Calculated properties

Calculations on rhombohedral SrNiCu2 (R-3m) with SevenNet-0 (machine-learned potential) yield a unit cell volume (hexagonal axes) of 230.6 Å³ and a number of atoms in the cell of 12.